| crystal | space group | theory | unit cell volume [Å³] | number of formula units Z | volume per atom [Å³] |
|---|---|---|---|---|---|
| Cs5GdS4 | P21212 | PBE | 911.6 | 2 | 45.58 |
| C40 HfSn2 | - | r2SCAN | 200.4 | 3 | 22.27 |